At the hybrid DFT (HSE06) level, AgGaTeS in I2<sub>1</sub>2<sub>1</sub>2<sub>1</sub> shows a volume of the conventional unit cell of 416.7 Å³, a number of atoms in the cell of 16 and a volume per atom of 26.05 Å³. At the HISS level, Fe<sub>2</sub>RuB<sub>3</sub> in R32 shows a unit cell volume (hexagonal axes, 18 atoms) of 151.9 Å³. According to r2SCAN+D3(BJ), AgBO<sub>2</sub> in C2/c has a unit-cell volume of 191.6 Å³ and a number of atoms in the cell of 16. According to DFT (PBE), NaNbO<sub>3</sub> in Amm2 has a conventional cell volume (Z = 2) of 127.5 Å³. According to DFT (r2SCAN), La<sub>4</sub>Bi<sub>3</sub> in I-43d has a volume of the unit cell of 976.1 Å³ and a number of atoms in the cell of 28. According to r2SCAN+rVV10, Li<sub>2</sub>TiS<sub>3</sub> in C2/c has a volume of the conventional unit cell of 383.5 Å³ and a number of formula units Z of 4. At the PET-OMat-S (machine-learned potential) level, Ti<sub>2</sub>P in Pnma shows a unit cell volume of 177.2 Å³ and a number of formula units Z of 4. At the DFT (PBEsol) level, Al<sub>2</sub>InGa<sub>2</sub>As<sub>5</sub> in Cm shows a unit-cell volume of 474.7 Å³ and a number of formula units Z of 2.